DFT results

Q: What does SevenNet-l3i5+D3(BJ) (machine-learned potential) give for Bi2SSe2 (#160)?
A: The formation energy is -0.42 eV per atom.

Q: What does r²SCAN+rVV10 give for RbSbSe2 (P-1)?
A: The formation energy is -0.82 eV per atom.

Q: What does PET-MAD-S 1.6 (machine-learned potential) give for intermetallic IrAuIn2 (#225)?
A: The formation energy is -0.08 eV per atom.

Q: What does DFT-r2SCAN give for intermetallic CuInGa (#216)?
A: The formation energy is -0.05 eV per atom.

Task: estimate the r²SCAN+rVV10 result for UTeSe (Pnma).
Answer: formation energy -1.30 eV per atom

Q: What does DFT-r2SCAN give for Na3ZrF8 (Cmcm)?
A: The formation energy is -3.18 eV per atom.

Q: What does r²SCAN+U give for Ba3FeRhO6 (R-3c)?
A: The formation energy is -2.33 eV per atom.

Q: What does DFT (LDA) give for UFe4B (uranium iron boride) (#191) (remark: doubtful: it includes the strain energy of another functional's geometry)?
A: The formation energy is -0.25 eV per atom.

Task: estimate the r²SCAN+rVV10 result for Sr2AlSbO6 (#225).
Answer: formation energy -2.87 eV per atom

Q: What does DFT-r2SCAN give for intermetallic MgCo2 (#194)?
A: The formation energy is 0.01 eV per atom.

Task: estimate the DFT-r2SCAN result for Li3MnU2Se6 (C2/m).
Answer: formation energy -1.44 eV per atom

Task: estimate the r²SCAN+rVV10 result for Sr2CaSnH2 (Cmcm).
Answer: formation energy -0.74 eV per atom

Q: What does r²SCAN+U+rVV10 give for Mg2VBr6 (magnesium vanadium bromide) (#162)?
A: The formation energy is -1.54 eV per atom.

Q: What does DFT-r2SCAN give for AgMgF6 (silver magnesium fluoride) (#163)?
A: The formation energy is -1.99 eV per atom.

Task: estimate the DFT-HSE06 result for Tm2O2S (#164).
Answer: formation energy -3.42 eV per atom

Task: estimate the r²SCAN+rVV10 result for Cs2Sn2Se3 (cesium tin selenide) (#2).
Answer: formation energy -0.90 eV per atom